| Crystal | System | Theory | Remark | Result |
|---|---|---|---|---|
| glassy Al₀.₂₅Hf₀.₁₂₅O₀.₆₂₅ | P_O, mean over sites | HSE | this method missed its lab check; a learned potential made the glass; only 3 of 6 sites gave a value | vertical trap level above the valence band edge for q = +1 → 0 5.32 eV; vertical transition level (+1 → 0), depth below the conduction band minimum 0.28 eV |
| glassy Zr₀.₁₈₁₈Al₀.₁₈₁₈O₀.₆₃₆₄ | Pt_Al, mean over sites | HSE | this method missed its lab check; a learned potential made the glass | vertical trap level above the valence band edge for q = +1 → 0 4.01 eV; vertical transition level (+1 → 0), depth below the conduction band minimum 1.26 eV; vertical trap level above the valence band edge for q = 0 → +1 0.61 eV; vertical transition level (0 → +1), depth below the conduction band minimum 4.66 eV; vertical trap level above the valence band edge for q = 0 → -1 4.03 eV; vertical transition level (0 → -1), depth below the conduction band minimum 1.24 eV |
| amorphous La2O3 | Na on La's site, mean over sites | HSE | this method missed its lab check; a learned potential made the glass | vertical trap level above the valence band edge for q = -1 → -2 2.67 eV; vertical transition level (-1 → -2), depth below the conduction band minimum 2.08 eV |
| amorphous TeO2 | Mo on Te's site, mean over sites | HSE | this method missed its lab check; a learned potential made the glass | vertical trap level above the valence band edge for q = -1 → 0 1.57 eV; vertical transition level (-1 → 0), depth below the conduction band minimum 2.36 eV |
| glassy Sc₀.₄O₀.₆ | Mg_Sc, mean over sites | HSE | this method missed its lab check; a learned potential made the glass; only 3 of 6 sites gave a value | vertical trap level above the valence band edge for q = 0 → -1 2.76 eV; vertical transition level (0 → -1), depth below the conduction band minimum 2.81 eV |
| amorphous Al2O3 | interstitial B, mean over sites | HSE | this method missed its lab check; a learned potential made the glass; only 2 of 6 sites gave a value | vertical trap level above the valence band edge for q = +2 → +1 4.40 eV; vertical transition level (+2 → +1), depth below the conduction band minimum 1.00 eV |
| glassy Si–N (42.9 at.% Si and 57.1 at.% N) | Hf_Si, mean over sites | HSE | this method missed its lab check in oxides; a learned potential made the glass; only 3 of 6 sites gave a value | vertical trap level above the valence band edge for q = +1 → 0 1.09 eV; vertical transition level (+1 → 0), depth below the conduction band minimum 3.15 eV |
| glassy Hf₀.₃₃₃₃O₀.₆₆₆₇ | Alᵢ, mean over sites | HSE | this method missed its lab check; a learned potential made the glass; only 1 of 6 sites gave a value | vertical trap level above the valence band edge for q = +2 → +1 4.95 eV; vertical transition level (+2 → +1), depth below the conduction band minimum 0.48 eV |
| glassy Sn₀.₃₃₃₃O₀.₆₆₆₇ | electrons trapped by the film itself, mean over sites | HSE | this method missed its lab check; a learned potential made the glass; only 1 of 6 sites gave a value | vertical trap level above the valence band edge for q = -2 → -1 1.86 eV; vertical transition level (-2 → -1), depth below the conduction band minimum 0.44 eV |
| glassy Sr₀.₂Ti₀.₂O₀.₆ | Agᵢ, mean over sites | HSE | this method missed its lab check; a learned potential made the glass | vertical trap level above the valence band edge for q = -1 → 0 2.78 eV; vertical transition level (-1 → 0), depth below the conduction band minimum 2.03 eV |
| glassy Si₀.₄N₀.₄O₀.₂ | Al_Si, mean over sites | HSE | this method missed its lab check in oxides; a learned potential made the glass; only 2 of 6 sites gave a value | vertical trap level above the valence band edge for q = 0 → -1 2.13 eV; vertical transition level (0 → -1), depth below the conduction band minimum 2.83 eV |